At the DFT-r2SCAN level, Mg₂ScHf₃N₆ in C2/m shows a mean Bader basin volume (Mg) of 4.8 Å³, a mean Bader basin volume (Sc) of 8.8 Å³, a mean Bader basin volume (Hf) of 10.4 Å³ and a mean Bader basin volume (N) of 14.2 Å³.

According to r2SCAN+rVV10, RbAgPuSe₂S in P2₁/m has a mean Bader basin volume (Rb) of 28.2 Å³, a mean Bader basin volume (Ag) of 20.0 Å³, a mean Bader basin volume (Pu) of 19.5 Å³, a mean Bader basin volume (Se) of 35.1 Å³ and a mean Bader basin volume (S) of 30.2 Å³.

At the r2SCAN+rVV10 level, C₄H₂₁NO₆ in P2₁/m shows a mean Bader basin volume (C) of 8.4 Å³, a mean Bader basin volume (H) of 3.8 Å³, a mean Bader basin volume (O) of 18.8 Å³ and a mean Bader basin volume (N) of 12.0 Å³.

According to DFT-r2SCAN, Mn₃VS₈ in P6₃mc has a mean Bader basin volume (Mn) of 9.1 Å³, a mean Bader basin volume (V) of 9.1 Å³ and a mean Bader basin volume (S) of 22.6 Å³.

At the DFT-r2SCAN level, Sr₂Ag₅Zn₄ in Fmmm shows a mean Bader basin volume (Sr) of 20.4 Å³, a mean Bader basin volume (Ag) of 23.8 Å³ and a mean Bader basin volume (Zn) of 18.7 Å³.

At the DFT-r2SCAN level, Y₄C₅ in Pbam shows a mean Bader basin volume (Y) of 15.4 Å³ and a mean Bader basin volume (C) of 16.6 Å³.

According to r2SCAN+rVV10, C₁₆H₂₄N₆O₂₂ in P1̄ has a mean Bader basin volume (C) of 6.2 Å³, a mean Bader basin volume (H) of 1.7 Å³, a mean Bader basin volume (O) of 16.5 Å³ and a mean Bader basin volume (N) of 13.2 Å³.

At the DFT-r2SCAN level, CaAu₇Zn₅ in Imm2 shows a mean Bader basin volume (Ca) of 13.0 Å³, a mean Bader basin volume (Au) of 21.3 Å³ and a mean Bader basin volume (Zn) of 12.0 Å³.

At the DFT-r2SCAN level, Cs₂ZrAs₂O₆ in P3̄m1 shows a mean Bader basin volume (Cs) of 33.3 Å³, a mean Bader basin volume (Zr) of 10.3 Å³, a mean Bader basin volume (As) of 13.9 Å³ and a mean Bader basin volume (O) of 15.9 Å³.

At the DFT-r2SCAN level, La₂Ni₄GaP₃ in P4̄m2 shows a mean Bader basin volume (La) of 19.3 Å³, a mean Bader basin volume (Ni) of 12.7 Å³, a mean Bader basin volume (Ga) of 14.1 Å³ and a mean Bader basin volume (P) of 17.7 Å³.

At the r2SCAN+U level, CaFe₂(SeO₃)₄ in P1 shows a mean Bader basin volume (Ca) of 13.2 Å³, a mean Bader basin volume (Fe) of 7.6 Å³, a mean Bader basin volume (Se) of 14.5 Å³ and a mean Bader basin volume (O) of 14.5 Å³.

At the DFT-r2SCAN level, Y2Pt3Si2 in Pbam shows a mean Bader basin volume (Y) of 14.0 Å³, a mean Bader basin volume (Pt) of 23.3 Å³ and a mean Bader basin volume (Si) of 12.9 Å³.

At the r2SCAN+rVV10 level, Y2(CO3)2(C2O4)·2H2O in Cmcm shows a mean Bader basin volume (Y) of 11.8 Å³, a mean Bader basin volume (H) of 1.9 Å³, a mean Bader basin volume (C) of 4.3 Å³ and a mean Bader basin volume (O) of 15.5 Å³.

At the DFT-r2SCAN level, Gd₂Ru₂Ir₃B₄ in Fmmm shows a mean Bader basin volume (Gd) of 16.1 Å³, a mean Bader basin volume (Ru) of 15.5 Å³, a mean Bader basin volume (Ir) of 18.9 Å³ and a mean Bader basin volume (B) of 8.1 Å³.

At the r2SCAN+U level, NaLiPu₂Br₈ in P2/m shows a mean Bader basin volume (Na) of 10.0 Å³, a mean Bader basin volume (Li) of 4.3 Å³, a mean Bader basin volume (Pu) of 21.7 Å³ and a mean Bader basin volume (Br) of 41.8 Å³.

At the DFT-r2SCAN level, LuNbO₄ in P2/c shows a mean Bader basin volume (Lu) of 11.3 Å³, a mean Bader basin volume (Nb) of 9.3 Å³ and a mean Bader basin volume (O) of 12.5 Å³.

At the r2SCAN+U level, Ca₄Fe₉O₁₇ in P1 shows a mean Bader basin volume (Ca) of 11.7 Å³, a mean Bader basin volume (Fe) of 8.7 Å³ and a mean Bader basin volume (O) of 13.6 Å³.

At the DFT-r2SCAN level, CaInGa₂ in P4/mmm shows a mean Bader basin volume (Ca) of 13.5 Å³, a mean Bader basin volume (In) of 25.7 Å³ and a mean Bader basin volume (Ga) of 24.0 Å³.

According to DFT-r2SCAN, La₂MgAu₄Sn in P3̄m1 has a mean Bader basin volume (La) of 21.9 Å³, a mean Bader basin volume (Mg) of 7.9 Å³, a mean Bader basin volume (Au) of 28.1 Å³ and a mean Bader basin volume (Sn) of 26.0 Å³.

At the DFT-r2SCAN level, TlSb₄F₁₃ in I4̄ shows a mean Bader basin volume (Tl) of 30.7 Å³, a mean Bader basin volume (Sb) of 18.1 Å³ and a mean Bader basin volume (F) of 15.0 Å³.

According to DFT-r2SCAN, Sr₃Mg₃In₈ in Immm has a mean Bader basin volume (Sr) of 21.3 Å³, a mean Bader basin volume (Mg) of 12.8 Å³ and a mean Bader basin volume (In) of 35.2 Å³.

According to DFT-r2SCAN, Zr₂Ti₂Co in C2/m has a mean Bader basin volume (Zr) of 19.0 Å³, a mean Bader basin volume (Ti) of 16.6 Å³ and a mean Bader basin volume (Co) of 20.1 Å³.

According to r2SCAN+rVV10, Ba₂Ag₃US₆ in C2/m has a mean Bader basin volume (Ag) of 20.8 Å³, a mean Bader basin volume (Ba) of 26.4 Å³, a mean Bader basin volume (U) of 18.0 Å³ and a mean Bader basin volume (S) of 26.0 Å³.

At the DFT-r2SCAN level, SrMg₇Al₅ in Imm2 shows a mean Bader basin volume (Sr) of 21.0 Å³, a mean Bader basin volume (Mg) of 9.8 Å³ and a mean Bader basin volume (Al) of 36.1 Å³.